r²SCAN gives Ac<sub>2</sub>SnO (Cmcm, orthorhombic) a unit cell volume of 493.6 Å³ and a number of atoms in the cell of 16.

r²SCAN gives Zr2V3Os (R-3m) a cell volume (hexagonal axes, 18 atoms) of 297.2 Å³.

BEEF-vdW predicts that Cu<sub>4</sub>HfTe<sub>4</sub> (I-42m, tetragonal) has a unit cell volume (Z = 2) of 467.2 Å³ and a volume per atom of 25.96 Å³.

HSE predicts that MnNiAl<sub>2</sub> (P4/mmm, tetragonal) has a conventional cell volume of 53.53 Å³ and a number of atoms in the cell of 4.

PET-MAD-S 1.6 (machine-learned potential) gives Mg<sub>4</sub>RhCu (I422, tetragonal) a unit-cell volume of 215.2 Å³, a number of formula units Z of 2 and a volume per atom of 17.93 Å³.

r2SCAN+rVV10+SOC gives Mg<sub>3</sub>HfRh<sub>8</sub> (P3m1, trigonal) a volume of the conventional unit cell (Z = 1) of 188.0 Å³.

r²SCAN gives ZrRuCoIn (F-43m, cubic) a conventional cell volume (Z = 4) of 255.3 Å³.

r²SCAN gives La<sub>3</sub>SbO<sub>3</sub> (C2/m, monoclinic) a unit cell volume (28 atoms) of 620.6 Å³.

MS0 predicts that YIn<sub>2</sub>GaN<sub>4</sub> (P3m1, trigonal) has a unit-cell volume (8 atoms) of 122.0 Å³ and a volume per atom of 15.25 Å³.

HSE gives Sr<sub>3</sub>Ga<sub>2</sub>O<sub>6</sub> (R-3m, rhombohedral) a unit-cell volume (hexagonal axes) of 1608 Å³ and a number of formula units Z of 9.

GGA-PBEsol gives Cs<sub>6</sub>KRbBr<sub>4</sub>I<sub>4</sub> (C2/m, monoclinic) a volume of the conventional unit cell (32 atoms) of 1547 Å³.

GGA-PBEsol predicts that InGaNSb (P3m1) has a conventional cell volume (4 atoms) of 85.55 Å³.